Computed values

MgZnSnF<sub>6</sub> (No. 149) by r2SCAN -> NLO coefficient d<sub>powder</sub> 0.06 pm/V, maximum SHG coefficient d for parallel pump and harmonic polarizations 0.09 pm/V, Miller's ratio 0.014 pm/V
Im-3m W(110) on Cc Cu2SiSe3(010), fit 2 by r2SCAN+rVV10 -> smallest cross-interface atomic separation 2.42 Å, interfacial dipole 0.474 eV
InTiF<sub>5</sub> (No. 71), valence-band holes by r2SCAN+U with spin–orbit coupling -> maximum PF/τ at room temperature 9.8 ×10¹⁰ W/(m K² s), maximum PF/τ at 600 K 22 ×10¹⁰ W/(m K² s), maximum PF/τ at 900 K 29 ×10¹⁰ W/(m K² s)
BaSiP<sub>2</sub> (No. 15) by r2SCAN+rVV10 -> conduction-band effective mass 0.41 m₀
NbMnGe (No. 189) by r2SCAN with spin–orbit coupling -> m<sub>L</sub>(Nb) with spins along the c direction -0.003 μB
DyAl<sub>2</sub>Si<sub>2</sub> (No. 164) by r2SCAN -> main component V<sub>zz</sub> of the EFG tensor at Al -0.19 ×10²¹ V/m², asymmetry parameter η of the Al EFG tensor 0.00, abs(C<sub>Q</sub>) for Al 0.679 MHz, highest zero-field quadrupole resonance frequency of the Al nuclei 0.204 MHz, main component V<sub>zz</sub> of the EFG tensor at Si -0.49 ×10²¹ V/m², asymmetry parameter η of the Si EFG tensor 0.00
Ga<sub>2</sub>TeSe (No. 186) by rev-vdW-DF2 -> min. optical phonon freq. at Γ (imag. as negative) 20.86 cm-1
Y2Ir2Sn (Immm) by r2SCAN+rVV10 -> calculated band gap 0.00 eV
Ca<sub>2</sub>RhNi<sub>2</sub> (No. 71) by PET-OMat-S (machine-learned potential) -> G<sub>VRH</sub> 34.54 GPa, Hill-averaged Young's modulus 90.11 GPa, Poisson's ratio ν<sub>H</sub> in the Hill approximation 0.304, longitudinal sound speed in the polycrystalline material 4.799 km/s, aggregate shear-wave velocity V<sub>S</sub> 2.545 km/s, θ<sub>D</sub>^el 319.0 K
AlN by r2SCAN -> bandgap temperature coefficient dE_g/dT at room temperature -0.54 meV/K, band gap ZPR -473 meV, vibrational correction to the energy gap at room temperature including zero-point motion -548 meV, band gap shift ΔE<sub>g</sub> at room temperature relative to 0 K -75 meV, average ion-clamped dielectric constant 4.20 [lab value: electronic permittivity = 4.6]
CoSn<sub>2</sub>F<sub>11</sub> (No. 72) by r2SCAN+U -> NN Co–F separation 1.85 Å, NN Sn–F separation 1.93 Å
Pd<sub>5</sub>Pt<sub>4</sub>Ga<sub>4</sub> (No. 87) by r2SCAN -> 11 component of the elastic stiffness tensor in Voigt notation 210 GPa, 12 component of the elastic stiffness tensor in Voigt notation 135 GPa, 13 component of the elastic stiffness tensor in Voigt notation 161 GPa, 33 component of the elastic stiffness tensor in Voigt notation 266 GPa, 44 component of the elastic stiffness tensor in Voigt notation 57.3 GPa, 66 component of the elastic stiffness tensor in Voigt notation 43.0 GPa
MgZn<sub>3</sub>Ga<sub>2</sub> (No. 71), (1 0 0)-oriented surface, MgZn<sub>3</sub>Ga<sub>2</sub>-terminated, with MgZn<sub>3</sub>Ga<sub>2</sub> beneath by r2SCAN -> vacuum work function 4.43 eV
Y<sub>6</sub>GeSi<sub>2</sub>Te<sub>3</sub> (No. 12) by r2SCAN+rVV10 -> volume 27.3 Å³ per atom
VRuPd (Cmc21) by r2SCAN -> magnetic moment 0.00 μ_B/atom
LaYIn<sub>6</sub> (No. 123) by r2SCAN -> mean La Bader volume 23.5 Å^3, mean Y Bader volume 17.6 Å^3, mean In Bader volume 27.6 Å^3
V<sub>3</sub>Mo<sub>2</sub> (No. 166), pressurized to 12 GPa by HSE06 -> average DOS within approximately ±0.2 eV of the Fermi level 0.530 states/eV per atom
MgPtPd<sub>2</sub> (No. 123), ε<sub>biax</sub> = +2% in the (001) plane, all other strains zero by r2SCAN -> average nearest-neighbour interatomic distance 2.800 Å, smallest first-neighbour distance of platinum 2.800 Å, maximum first-shell Pt–neighbour separation r<sub>max</sub> 2.850 Å
beta-C<sub>2</sub>H<sub>2</sub>CaO<sub>4</sub> by r2SCAN+rVV10 and r2SCAN -> square of the largest thickness-shear coupling factor k 0.1 %, maximum clamped-film piezoelectric constant e<sub>31</sub>,f 0.04 C m⁻², energy-harvesting figure of merit FOM_max 0.03 GPa
PdTa<sub>4</sub>S<sub>8</sub> (No. 194) by r2SCAN -> modulus of elasticity 105 GPa, Poisson's ratio 0.28, density ρ 7.49 g/cc, B 71.5 GPa
Mg<sub>2</sub>GeO<sub>4</sub> (No. 227) by PBEsol -> min. optical phonon freq. at Γ (imag. as negative) 204.2 cm-1, mean κ<sub>lat</sub> (T = 300 K) 32.35 W m-1 K-1, average lattice thermal conductivity of the isotopically pure crystal at room temperature 33.72 W m-1 K-1
MoPd<sub>2</sub>Pt (No. 139) by r2SCAN -> mean Bader charge on molybdenum atoms 1.11 e, mean Bader charge on palladium atoms -0.23 e, mean Bader charge on platinum atoms -0.66 e
MoCr<sub>5</sub>AlGa (No. 115), 2:2 superlattice by MACE-MPA-0 (machine-learned potential) -> C<sub>44</sub> 90.09 GPa, Poisson's ratio ν<sub>H</sub> in the Hill approximation 0.259, longitudinal sound speed in the polycrystalline material 6.623 km/s, aggregate shear-wave velocity V<sub>S</sub> 3.778 km/s, θ<sub>D</sub>^el 534.0 K
MgVO<sub>3</sub> (No. 62) by r2SCAN+U -> mean Mg on-site force constant 128 N/m, mean V on-site force constant 351 N/m, mean O on-site force constant 209 N/m